crystal, symmetry, theory, result
InPdCoSc, #216, r2SCAN, interband ε2 (3 eV) 9.3; interband ε2 (5 eV) 8.2
Hf4ScSe8, #166, r2SCAN, interband ε2 (0.5 eV) 6.6; interband ε2 (0.75 eV) 6.7; interband ε2 (1 eV) 2.3; interband ε2 (1.25 eV) 3.5; interband ε2 (1.5 eV) 4.0; interband ε2 (2 eV) 2.2
Hf2CrZn, P4/mmm, r2SCAN, interband ε2 (0.5 eV) 21; interband ε2 (0.75 eV) 21; interband ε2 (1 eV) 18; interband ε2 (1.25 eV) 20; interband ε2 (1.5 eV) 23; interband ε2 (2 eV) 22
Ga4RhNi3, #146, r2SCAN, interband ε2 (0.5 eV) 47; interband ε2 (0.75 eV) 34; interband ε2 (1 eV) 23; interband ε2 (1.25 eV) 21; interband ε2 (1.5 eV) 22; interband ε2 (2 eV) 19
rammelsbergite (nickel diarsenide), -, r2SCAN, interband ε2 (3 eV) 23; interband ε2 (5 eV) 8.0
Zn4RuY2, #129, r2SCAN, interband ε2 (0.5 eV) 15; interband ε2 (0.75 eV) 23; interband ε2 (1 eV) 40; interband ε2 (1.25 eV) 30; interband ε2 (1.5 eV) 27; interband ε2 (2 eV) 29
In2Ni2Y, #129, r2SCAN, interband ε2 (0.5 eV) 70; interband ε2 (0.75 eV) 36; interband ε2 (1 eV) 22; interband ε2 (1.25 eV) 13; interband ε2 (1.5 eV) 18; interband ε2 (2 eV) 10
RhCoTi4, #123, r2SCAN, interband ε2 (0.5 eV) 64; interband ε2 (0.75 eV) 43; interband ε2 (1 eV) 36; interband ε2 (1.25 eV) 36; interband ε2 (1.5 eV) 29; interband ε2 (2 eV) 33
CuLaGe, #187, r2SCAN, interband ε2 (0.5 eV) 15; interband ε2 (0.75 eV) 18; interband ε2 (1 eV) 31; interband ε2 (1.25 eV) 41; interband ε2 (1.5 eV) 17; interband ε2 (2 eV) 13
Sr2NiO3F, I4mm, r²SCAN+U, interband ε2 (3 eV) 2.4; interband ε2 (5 eV) 1.4
PbAu3Pd4, #139, r2SCAN, interband ε2 (3 eV) 9.8; interband ε2 (5 eV) 6.4
Ni7Sc3B2, #166, r2SCAN, interband ε2 (0.5 eV) 78; interband ε2 (0.75 eV) 50; interband ε2 (1 eV) 45; interband ε2 (1.25 eV) 29; interband ε2 (1.5 eV) 25; interband ε2 (2 eV) 24
ordered Zr0.5Ti0.5Pd2, #63, r2SCAN, interband ε2 (0.5 eV) 63; interband ε2 (0.75 eV) 38; interband ε2 (1 eV) 31; interband ε2 (1.25 eV) 27; interband ε2 (1.5 eV) 24; interband ε2 (2 eV) 20
CuSbAs2, #122, r²SCAN+rVV10, interband ε2 (3 eV) 14; interband ε2 (5 eV) 9.8
Y4NiAu3, Pmm2, r2SCAN, interband ε2 (3 eV) 6.3; interband ε2 (5 eV) 5.7
TiAlN2, #123, r2SCAN, interband ε2 (3 eV) 1.8; interband ε2 (5 eV) 6.0
YLa3, #139, r2SCAN, interband ε2 (3 eV) 8.7; interband ε2 (5 eV) 2.9
Ni2Nb3, #139, r2SCAN, interband ε2 (0.5 eV) 101; interband ε2 (0.75 eV) 61; interband ε2 (1 eV) 41; interband ε2 (1.25 eV) 29; interband ε2 (1.5 eV) 26; interband ε2 (2 eV) 29
SnAu2BaSb, #119, r²SCAN+rVV10, interband ε2 (0.5 eV) 104; interband ε2 (0.75 eV) 57; interband ε2 (1 eV) 36; interband ε2 (1.25 eV) 20; interband ε2 (1.5 eV) 15; interband ε2 (2 eV) 9.2
Ta4CuTe4Se4, #216, r2SCAN, interband ε2 (3 eV) 7.9; interband ε2 (5 eV) 6.9
Pt3Sn4, C2/m, r2SCAN, interband ε2 (3 eV) 16; interband ε2 (5 eV) 8.9
La3Pt4Ge4, Immm, r2SCAN, interband ε2 (3 eV) 10; interband ε2 (5 eV) 9.0
Bi2PdRhBa, #11, r²SCAN+rVV10, interband ε2 (0.5 eV) 51; interband ε2 (0.75 eV) 40; interband ε2 (1 eV) 31; interband ε2 (1.25 eV) 23; interband ε2 (1.5 eV) 15; interband ε2 (2 eV) 7.9
ordered AgTe0.5Se1.5, #71, r2SCAN, interband ε2 (0.5 eV) 38; interband ε2 (0.75 eV) 37; interband ε2 (1 eV) 28; interband ε2 (1.25 eV) 29; interband ε2 (1.5 eV) 29; interband ε2 (2 eV) 32